Simulation summary

derived from AMSET without the carriers' screening of phonons (r²SCAN's bands fitted to HSE06's, with spin-orbit coupling), and from the phonons' Boltzmann equation (r²SCAN+rVV10) run on chalcopyrite SnBeP2 finished: peak p-type ZT at 600 K with the lattice thermal conductivity scaled from 300 K = 0.13
derived from AMSET without the carriers' screening of phonons (r²SCAN's bands fitted to HSE06's, with spin-orbit coupling), and from the phonons' Boltzmann equation (r²SCAN) run on ordered Hg0.25Cd0.75S in Pmn2_1, no. 31 finished: peak p-type ZT at 600 K with the lattice thermal conductivity scaled from 300 K = 0.458